First-principles data

| compound | space group | method | result |
|---|---|---|---|
| CaCu2Al3 | P6/mmm | DFT-r2SCAN | worst-axis ρ0λ 15.8 ×10⁻¹⁶ Ω m² |
| monoclinic VK2Br6 | C2/m, monoclinic | r²SCAN + spin-orbit coupling | vanadium orbital moment m_orb for the [0.64 0 1] spin direction -0.066 μB; vanadium orbital moment m_orb for the [1 0 −0.80] spin direction 0.030 μB |